Calculated properties

[DFT (PBEsol)] Zr4Lu (space group I4/m, no. 87), on the lattice of ScZr4 (remark: doubtful): Drude plasma energy ħω_p along the c axis = 5.002 eV, ρλ product along [001] = 7.880 10⁻¹⁶ Ω m²
[SevenNet-l3i5 (machine-learned potential)] SnCaSeO6 (space group P312, no. 149): lowest zone-center optical phonon frequency (negative if imaginary) = 122.0 cm-1
[r2SCAN meta-GGA] NbZnGa (space group P4/nmm): zz component of the Nb electric-field-gradient tensor in its principal axis system = -1.04 ×10²¹ V/m², quadrupole asymmetry parameter for niobium = 0.00, modulus of the niobium nuclear quadrupole coupling e²Qq/h = 8.03 MHz, highest-frequency Nb NQR line = 1.34 MHz, zz component of the Zn electric-field-gradient tensor in its principal axis system = -2.62 ×10²¹ V/m², quadrupole asymmetry parameter for zinc = 0.00
[r2SCAN+rVV10] cubic KHgF3 (100) grown on rhombohedral CuInO2 (01-12): interfacial work of separation = 1.48 J m⁻², closest atomic contact across the interface = 2.09 Å, interface dipole (ID) = 0.0582 eV
[r2SCAN meta-GGA] Sr6Zn5Al (space group Cmmm): PDOS(E_F) of strontium 4d orbitals per eV per atom of Sr = 0.71, PDOS(E_F) of zinc 3d orbitals per eV per atom of Zn = 0.005, PDOS(E_F) of aluminum 3p orbitals per eV per atom of Al = 1.13
[r2SCAN meta-GGA] famatinite-type In0.75Ga0.25As, -1.5% uniaxial strain along [001]: cell volume per atom = 26.8 Å3/atom
[r2SCAN meta-GGA] La3Au2N (space group C2/c): abs. cross section per particle volume (small sphere in water, 400–700 nm) = 22 μm²/μm³, abs. cross section per particle volume (small sphere in water, 700–1350 nm) = 9.0 μm²/μm³
[r2SCAN meta-GGA] Mg12Sc (space group I4/mmm, no. 139): Drude plasma frequency = 4.46 eV, √⟨v_F²⟩ = 6.66 ×10⁵ m/s, ρλ = 17.7 ×10⁻¹⁶ Ω m², plasma frequency along the direction where it is lowest = 4.11 eV, maximum plasma frequency = 5.08 eV, product of resistivity and electron mean free path along the most favourable axis = 14.0 ×10⁻¹⁶ Ω m²
[r2SCAN meta-GGA] Pd8Cu2S (space group Immm): Pd–S nearest-neighbor distance = 2.28 Å, smallest palladium–palladium separation d_min = 2.66 Å, Pd–Cu nearest-neighbor distance = 2.68 Å
[r2SCAN meta-GGA] full-Heusler SnTiNi2: lightness (L*) = 73, colour parameter a* = 3, b* (CIELAB color) = -7, CIELAB chroma C* = 8
[r2SCAN with HSE06 band edges] P4ON6 (space group Pnnm), C on N's site, site 4g at 0.1 0.14 0 (remark: further charges may be stable): zero-phonon line energy E_ZPL for capture of an electron by the defect with charge 0 = 3.81 eV, relaxation energy for electron capture in charge state 0 = 0.95 eV, average phonon energy for electron capture in charge state 0 = 111 meV, classical nonradiative multiphonon (NMP) barrier for electron capture in charge state 0 = 2.17 eV, luminescence peak if a centre of charge 0 captures an electron radiatively = 2.87 eV, free-to-bound emission linewidth at 300 K (electron capture in charge state 0) = 0.78 eV
[r2SCAN meta-GGA] MgH6Cu3O6Cl2 (space group P-3m1, no. 164): largest single-site spin moment (m_max) = 0.700 μ_B